ErNi₂ScO₅ [Pbam, orthorhombic] was studied in r²SCAN+U (remark: 4f moments left out; the magnetic order is undecided), where its largest atomic moment equals 1.69 μB, its magnetisation equals 0.24 T and its lead of parallel spins over the best other order equals -2 meV per magnetic atom.
ThMnSi₂ [Cmcm, orthorhombic] was studied in DFT (r2SCAN), where its largest atomic moment equals 3.04 μB, its magnetisation equals 0.00 T, its size of the spin polarisation at Fermi level equals 0.00 % and its lead of parallel spins over the best other order equals -21 meV per magnetic atom.